First-principles data

r²SCAN predicts that cubic Al$_{12}$Zn$_{4}$Ca$_{14}$O$_{35}$ (space group F23) has a band gap pressure coefficient of -7.6 meV/GPa, a computed hydrostatic deformation potential of the gap (dE_g/dlnV) of 0.91 eV, a computed hydrostatic deformation potential of the lowest direct gap (dE/d ln V) of 0.84 eV and an inverse volume compressibility of 120 GPa. r²SCAN gives tetragonal La$_{2}$CaGeN (space group P4/mmm) an occupation n_4p per Ge atom of 3.3, a band center ε_4p − E$_{F}$ of occupied Ge states of -2.00 eV, an occupation n_2p per N atom of 4.1 and a band center ε_2p − E$_{F}$ of occupied N states of -3.38 eV. r2SCAN+rVV10 gives Pnma SrCaSi(001) on P3221 SiO2(10-10) a shortest nearest-neighbour distance across the interface of 2.28 angstrom. r²SCAN gives a (3 3 1)-oriented cubic AlTiCu$_{2}$ surface (space group Fm$\bar{3}$m) a work function of 4.09 eV. HISS predicts that AgAuSe2 (space group C2/m) (on the lattice of AgAuS2) (remark: doubtful) has a computed bandgap of 0.82 eV. r²SCAN predicts that Y3IrAg2In3 (space group P-62m) has a principal component of the electric field gradient at the yttrium site of 2.21 ×10²¹ V/m², an asymmetry parameter η of the Y EFG tensor of 0.34, a principal component of the electric field gradient at the silver site of 9.37 ×10²¹ V/m², an asymmetry parameter η of the Ag EFG tensor of 0.00, a principal component of the electric field gradient at the indium site of 2.13 ×10²¹ V/m² and an asymmetry parameter η of the In EFG tensor of 0.63. GGA-PBEsol predicts that tetragonal ordered NiPdGe$_{0.5}$Si$_{0.5}$ (space group P4/mmm) has a lattice constant a of 3.960 angstrom, a c of 10.79 angstrom, a ρ$_{calc}$ of 8.459 g cm⁻³ and an average nearest-neighbor distance of 2.364 angstrom. r2SCAN+rVV10 gives triclinic C$_{5}$H$_{5}$NIBr (space group P$\bar{1}$) a principal component of the electric field gradient at the nitrogen site of 1.93 ×10²¹ V/m², an asymmetry parameter η of the N EFG tensor of 0.42, a N NQCC (absolute value) of 0.954 MHz, a highest N NQR frequency of 0.815 MHz, a principal component of the electric field gradient at the iodine site of 8.78 ×10²¹ V/m² and an asymmetry parameter η of the I EFG tensor of 0.13. r²SCAN predicts that rhombohedral Mo$_{2}$Ba$_{3}$O$_{9}$ (space group R$\bar{3}$c) has a hole polaron level above the VBM of 2.12 eV and a self-trapping energy for holes of 0.80 eV. r²SCAN gives Al3O3N (space group R-3m) a r2SCAN high-frequency relative permittivity of 3.38. PET-OMat-S (machine-learned potential) gives tetragonal Pt$_{2}$BaP (space group I4$_{1}$/amd) ((110) in-plane biaxial strain of +1.5%) a volume per atom of 27.1 Å3/atom. r²SCAN predicts that orthorhombic Ti$_{2}$Y (space group Cmcm) has a computed bandgap of 0.00 eV. r²SCAN predicts that tetragonal PtRhY$_{2}$ (space group P4/mmm) has a N(E$_{F}$) with SOC of 0.53 per eV per atom and a cohesive energy E$_{c}$ including the spin-orbit interaction of 5.70 eV per atom. r²SCAN gives cubic SnCu$_{3}$Ba$_{4}$O$_{9}$ (space group Pm$\bar{3}$n) (at 300 kelvin) a phonon frequency below which 50% of the heat is carried of 58 cm-1 and a phonon frequency below which 90% of the heat is carried of 178 cm-1. GGA-PBEsol predicts that tetragonal BeBa$_{2}$N$_{2}$ (space group I4/mmm) has a lowest q = 0 optical phonon frequency ν$_{opt}$ (minus sign if imaginary) of 66.23 cm-1. HSE06 gives Ti4InC2S (space group P-6m2) a DOS near E$_{F}$ (about ±0.2 eV) of 0.202 states/eV per atom. r²SCAN gives Na2CaPuF8 (space group I-4m2) an E$_{hull}$ of 0.0 meV atom⁻¹, a cohesive energy of the solid of 4.94 eV per atom, a ρ$_{calc}$ of 4.99 g cm⁻³ and a ΔE$_{f}$ with SOC of -3.745 eV per atom. r²SCAN gives cubic GaFeMnTa (space group F$\bar{4}$3m) a tantalum site moment of -0.58 μ_B, a manganese site moment of 3.33 μ_B and an iron site moment of 2.57 μ_B. derived from HSE06, and from the study of doping limits (r2SCAN, against HSE06's band edges) predicts that tetragonal ordered LiMg$_{6}$In$_{0.5}$Ga$_{0.5}$S$_{8}$ (space group P4/mmm) has a width of the Fermi-level window between the doping limits of 0.51 eV. HSE06 + SOC predicts that electrons in BaZnSiO4 (space group P63) has an absolute Seebeck coefficient S(T = 900 K) at doping level N = 1e+18 cm⁻³ of -542 uV/K, an absolute Seebeck coefficient S(T = 900 K) at doping level N = 1e+19 cm⁻³ of -346 uV/K and an absolute Seebeck coefficient S(T = 900 K) at doping level N = 1e+20 cm⁻³ of -163 uV/K. r2SCAN+rVV10 predicts that trigonal Pu$_{3}$I$_{7}$Cl (space group P3m1) has an E$_{hull}$ of 36 meV atom⁻¹, a cohesive energy of the solid of 3.59 eV per atom, a ρ$_{calc}$ of 5.89 g cm⁻³ and a ΔE$_{f}$ with SOC of -1.478 eV per atom. HISS predicts that Sn3SiGe (space group R3m) has a ΔH$_{mix}$ relative to Sn$_{3}$Ge$_{2}$ (R3m) and Sn$_{3}$Si$_{2}$ (R3m) of 1.995 meV atom⁻¹. r2SCAN+rVV10 gives monoclinic VBaRbSe$_{4}$ (space group P2$_{1}$/m) an electron effective mass m* of 2.60 m₀. r2SCAN + SOC gives holes in Sr2Sb2O7 (space group Imma) an absolute Seebeck coefficient S(T = 600 K) at doping level N = 1e+18 cm⁻³ of 737 uV/K, an absolute Seebeck coefficient S(T = 600 K) at doping level N = 1e+19 cm⁻³ of 538 uV/K, an absolute Seebeck coefficient S(T = 600 K) at doping level N = 1e+20 cm⁻³ of 341 uV/K and an absolute Seebeck coefficient S(T = 600 K) at doping level N = 1e+21 cm⁻³ of 150 uV/K. r2SCAN + SOC gives CsNa2CuCl4 (space group Cmcm) a VB spin splitting of 0.00 meV, a valence-band spin-splitting constant of 0.00 eV Å, a conduction-band spin splitting Δ$_{c}$ of 0.00 meV and a spin-splitting parameter α of the conduction band of 0.00 eV Å. r²SCAN predicts that IrSiSe (space group P21/c) has a second-order elastic constant C$_{11}$ of 264 GPa, a second-order elastic constant C$_{12}$ of 85.0 GPa, a second-order elastic constant C$_{13}$ of 92.6 GPa, a second-order elastic constant C$_{22}$ of 344 GPa, a second-order elastic constant C$_{23}$ of 85.9 GPa and a second-order elastic constant C$_{33}$ of 288 GPa. r2SCAN+rVV10 gives a film of cubic Pt(111) on orthorhombic MgTi$_{2}$O$_{5}$(001) a shortest nearest-neighbour distance across the interface of 2.02 angstrom and an interface dipole Δ of 0.935 eV. HSE06 gives tetragonal GaRhBa (space group P4/nmm) (constrained to the SrRhGa lattice) (remark: without LO-TO splitting) a highest Γ-point phonon frequency of 236 cm-1. r2SCAN and r2SCAN+rVV10 gives hexagonal Rb$_{2}$Se$_{2}$ (space group P$\bar{6}$2m) an ε$_{∞}$ of 3.29, an ε$_{ion}$ of 2.08, a refr. index of 1.81, a refractive index anisotropy (Δn) of 0.282, a sub-gap reflectivity R of 0.084 and an electronic polarisability of 15.8 Å³ per formula unit. r²SCAN gives Ca2Pd2ZnAl (space group Ibam) a shear modulus G of 20.6 GPa, a modulus of elasticity of 55.2 GPa, a transverse contraction ratio of 0.34, a ρ$_{calc}$ of 5.04 g cm⁻³, an inverse volume compressibility of 56.9 GPa and a universal anisotropy index A^U of 0.71. r²SCAN gives tetragonal Ta$_{2}$LaGe$_{2}$ (space group I4/mmm) a lattice constant a of 4.115 angstrom, a c of 12.22 angstrom, a ρ$_{calc}$ of 10.37 g cm⁻³, an average nearest-neighbor distance of 2.771 angstrom, a minimum first-shell coordination distance d$_{min}$ of La of 3.195 angstrom and a maximum first-shell bond length around lanthanum of 3.195 angstrom. r²SCAN predicts that orthorhombic Al$_{2}$Sr$_{3}$Si$_{2}$ (space group Immm) has a volume-specific absorption cross-section σ$_{abs}$/V of a small sphere in H₂O (400–700 nm) of 12 μm²/μm³ and a volume-specific absorption cross-section σ$_{abs}$/V of a small sphere in H₂O (700–1350 nm) of 4.1 μm²/μm³.